Calculated properties

r2SCAN+rVV10 predicts that C₁₆H₈I₂N₂O₂ (space group P2₁/c, #14) has an electron effective mass along c of 4.4 m_0 and an electron effective mass along b of 12 m_0.

HSE06 with spin-orbit coupling gives Bi₂MgTe₄ (space group C2/m, #12) an Eg,dir − Eg (HSE06+SOC) of 0.08 eV and a decrease in the HSE06 bandgap on including SOC of 0.65 eV.

SevenNet-l3i5 (machine-learned potential) predicts that Y₄CPb₂ (space group I4/mmm, #139) (remark: without LO-TO splitting) has a highest-frequency Γ mode without LO–TO splitting of 417 cm^-1.

HSE06 + SOC gives n-type conduction in aluminum orthovanadate (AlVO₄) (space group C2/m, #12) a Seebeck coefficient (1e+18 cm⁻³ doping, 900 K) of -882 uV/K, a Seebeck coefficient (1e+19 cm⁻³ doping, 900 K) of -684 uV/K, a Seebeck coefficient (1e+20 cm⁻³ doping, 900 K) of -485 uV/K and a Seebeck coefficient (1e+21 cm⁻³ doping, 900 K) of -285 uV/K.

r²SCAN predicts that AgCu₂PS₄ (space group I-42m, #121) (at a temperature of 300 K) has a force from third-order IFCs as % of that from second-order IFCs at classical thermal displacements of 22, a four-phonon scattering as a percentage of all scattering of heat-carrying phonons of 26 and a coherence contribution to lattice thermal conductivity in percent of 15.

r2SCAN + SOC predicts that Cr₅Fe (space group Cmmm, #65) has a magnetic hardness parameter √(K/(μ₀M_s²)) of 0.66, a theoretical limit of the magnetic energy product (BH)_max of 20 kJ/m³ and a total spin magnetisation (μ₀M_spin) of 0.31 T.

r²SCAN predicts that Sr₂EuNbO₆ (space group P2₁/c, #14) has a main component Vzz of the EFG tensor at Sr of -4.99 ×10²¹ V/m², a quadrupole asymmetry parameter for strontium of 0.08, a Sr NQCC (absolute value) of 36.8 MHz, a highest nuclear quadrupole resonance frequency of strontium of 6.13 MHz, a main component Vzz of the EFG tensor at Nb of 1.78 ×10²¹ V/m² and a quadrupole asymmetry parameter for niobium of 0.88.

r²SCAN predicts that Lu2MoO5 (space group P4/m) has a bulk modulus of 171 GPa.

r2SCAN+U gives Ba₂YFeO₅ (space group P2₁/c, #14) an rms displacement of Fe along the a axis at 298 K of 0.071 Å, an rms displacement of Fe along the b axis at 298 K of 0.071 Å, a u_rms,∥c(Fe, 298 K) of 0.077 Å, an rms displacement of O along the a axis at 298 K of 0.104 Å, an rms displacement of O along the b axis at 298 K of 0.113 Å and a u_rms,∥c(O, 298 K) of 0.108 Å.

HSE predicts that K₂PbHfTe₄ (space group P2/m, #10) (at 1.5 GPa) has a wavenumber of the lowest-lying optical phonon at the Brillouin zone centre (negative if imaginary) of 38.04 cm^-1.

r2SCAN+rVV10 gives monoclinic As₂Te₃(201) on orthorhombic Sc₂S₃(001) a work of separation (WoS) of 0.33 J/m2, a shortest film–substrate distance of 3.04 Å and an interface dipole barrier of -0.37 eV.

r²SCAN predicts that Sr3Pd8Cu (space group R3m) has an orbital-resolved DOS at EF for Sr 4d (eV⁻¹ per Sr atom) of 0.17, an orbital-resolved DOS at EF for Pd 4d (eV⁻¹ per Pd atom) of 0.58 and an orbital-resolved DOS at EF for Cu 3d (eV⁻¹ per Cu atom) of 0.054.

r²SCAN predicts that alpha-lanthanum scandium borate has a Ps of 0.0 μC cm⁻².

r²SCAN gives FeV₂S₄ (space group C2/m, #12) a formation energy of -1.03 eV per atom.

r2SCAN+D4 predicts that BiGeTe₃ (space group P-31m, #162) has a shear modulus of 12 GPa and an elastic modulus of 30 GPa.

r²SCAN predicts that CoRu₈ (space group C2/m, #12) has a mean atomic volume of 13.2 Å^3/atom.